Computed values

Calculations on FeGa3 (iron trigallide) in P42/mnm, No. 136 with optB88-vdW yield a unit cell volume (Z = 4) of 258.2 Å³ and a volume per atom of 16.14 Å³.

Calculations on In4WO5 in P21/c, No. 14 with r2SCAN meta-GGA yield a unit cell volume of 1307 Å³ and a number of atoms in the cell of 80.

With r2SCAN+rVV10, we obtain for LiOH (anhydrous lithium hydroxide) in P4/nmm, No. 129 a volume of the unit cell of 51.00 Å³ and a number of atoms in the cell of 6.

Calculations on Mg2CdZnO4 in R3m with vdW-DF yield a unit cell volume (hexagonal axes) of 268.1 Å³ and a number of atoms in the cell of 24.

Calculations on VZn2Ga in P4/mmm, No. 123 with r2SCAN meta-GGA yield a cell volume V of 54.75 Å³ and a number of formula units Z of 1.

With GGA-PBEsol, we obtain for BiFeAl2O6 in R3, No. 146 (remark: not the ground state) a cell volume V (hexagonal axes, 30 atoms) of 307.7 Å³.

Calculations on CoGe2 in I4/mcm with SevenNet-l3i5 (machine-learned potential) yield a unit cell volume (12 atoms) of 171.1 Å³ and a volume per atom of 14.26 Å³.

With HSEsol, we obtain for Zr2WNi in P4/mmm, No. 123 a cell volume of 68.50 Å³, a number of atoms in the cell of 4 and a volume per atom of 17.13 Å³.

With GGA-PBE, we obtain for AlBAs2 in P3m1, No. 156 a unit-cell volume of 74.90 Å³, a number of atoms in the cell of 4 and a volume per atom of 18.72 Å³.

With HSE06 hybrid DFT, we obtain for AcNbO4 in I41/a, No. 88 a volume of the conventional unit cell (24 atoms) of 365.8 Å³ and a volume per atom of 15.24 Å³.

With HSE06 hybrid DFT, we obtain for Ba3In2As4 in C2/m, No. 12 a unit cell volume (Z = 2) of 572.7 Å³.

With r2SCAN+rVV10, we obtain for GeSiC2 in P-4m2, No. 115 a volume of the unit cell (4 atoms) of 44.56 Å³.

Calculations on BaCaRh4In2 in P2/m, No. 10 with GGA-PBEsol yield a volume of the unit cell of 189.6 Å³, a number of atoms in the cell of 8 and a volume per atom of 23.70 Å³.

With GGA-PBE, we obtain for Sn5Si3 in P-43m a unit-cell volume of 240.2 Å³ and a number of atoms in the cell of 8.

Calculations on LaAgOSe in P4/nmm, No. 129 with DFT-LDA yield a cell volume V (Z = 2) of 150.7 Å³.

Calculations on SiC (carborundum) in P-4m2, No. 115 with GFN1-xTB (tight binding) yield a unit cell volume of 90.44 Å³, a number of atoms in the cell of 8 and a volume per atom of 11.30 Å³.

With DFT-LDA, we obtain for AlB5As6 in Amm2, No. 38 a cell volume V of 444.5 Å³ and a number of formula units Z of 2.

Calculations on Pd4SiGe3 in Pm with PET-MAD-S 1.6 (machine-learned potential) yield a unit cell volume of 126.9 Å³ and a number of formula units Z of 1.

Calculations on V2IrC in R3m, No. 160 with r2SCAN meta-GGA yield a conventional cell volume (hexagonal axes, Z = 3) of 136.6 Å³.

With GGA-PBE, we obtain for TlAg5S4 in Cmc21, No. 36 a cell volume V (Z = 4) of 873.6 Å³.

With vdW-DF2, we obtain for TlGeSbI6 in P312, No. 149 a cell volume V (9 atoms) of 410.8 Å³.

Calculations on HfZr3Se8 in Pm, No. 6 with MACE-MPA-0 (machine-learned potential) yield a volume of the conventional unit cell of 287.6 Å³ and a number of formula units Z of 1.

Calculations on Ba26TmO26N in Imm2 with r2SCAN0 yield a volume of the unit cell (108 atoms) of 2239 Å³ and a volume per atom of 20.73 Å³.

With GGA-PBE, we obtain for CsCl-type CaHg in Pm-3m a unit cell volume of 54.96 Å³ and a number of formula units Z of 1.

Calculations on LiPtGa2 in Fm-3m, No. 225 with r2SCAN meta-GGA yield a cell volume V (16 atoms) of 227.5 Å³.

Calculations on FeRu2 in P21/m with GGA-PBEsol yield a unit cell volume of 74.88 Å³ and a number of formula units Z of 2.

Calculations on Ca2NiN2 in I4/mmm, No. 139 with GGA-PBE yield a conventional cell volume (Z = 2) of 155.1 Å³.

With MACE-MPA-0 (machine-learned potential), we obtain for LuNbO2Se2 in P-4m2, No. 115 a volume of the conventional unit cell of 126.5 Å³ and a number of atoms in the cell of 6.

With r2SCAN meta-GGA, we obtain for Pb2TiO4 in I4/mmm a volume of the unit cell of 196.8 Å³ and a number of atoms in the cell of 14.

With SevenNet-0 (machine-learned potential), we obtain for Zn2BiSbO6 in R-3, No. 148 a volume of the unit cell (hexagonal axes, Z = 3) of 405.2 Å³.

Calculations on Cs2PtAs2 in Cmcm, No. 63 with B3LYP yield a unit cell volume of 754.4 Å³ and a number of formula units Z of 4.

With r2SCAN meta-GGA, we obtain for RbPbYF6 in P-6, No. 174 a volume of the unit cell of 133.5 Å³, a number of atoms in the cell of 9 and a volume per atom of 14.83 Å³.